First-principles data

Formula	Symmetry	Case	expt.	Functional	Result
Pb₂RaF₆	P-3m1	-	-	r2SCAN, harmonic, at constant volume	harmonic heat capacity at 298 K by r2SCAN 212.4 J/(mol K)
InBSb₂	P-4m2	-	-	PET-OMAD-S (machine-learned potential)	lowest optical phonon at the zone centre (negative if imaginary) 72.65 cm⁻¹; mean linear thermal expansion coefficient at 300 K 5.553 10⁻⁶/K; mean Grüneisen parameter at 300 K 0.691; heat capacity at constant pressure at 300 K 89.84 J/(mol K); entropy at 298.15 K 136.36 J/(mol K)
Li3MgCo4O8	R-3m	-	-	PET-OMat, harmonic, on a structure that the potential relaxed and DFT didn't	ratio of the lowest phonon gap's upper edge to its lower (1 if there is no gap) by a learned potential 1; zero-point energy by a learned potential 68.9 meV per atom; vibrational entropy at 298 K by a learned potential 251 J/(mol K)
Co₂NaO₄	Pmmn	double counting: following, kelvin: 600	Co2NaO4 (P63/mmc): Sommerfeld coefficient 49.98 mJ/(mol K²) (approximate value)	PBEsol+DMFT at 600 K, paramagnetic	paramagnet's gap by DMFT 0.0 eV; mass enhancement by DMFT 1.8; electronic heat capacity coefficient γ by DMFT, per formula unit 26.2 mJ/(mol K²); paramagnet's largest lasting local moment along one axis by DMFT 0.5 μB; largest instantaneous local moment along one axis by DMFT 1.35 μB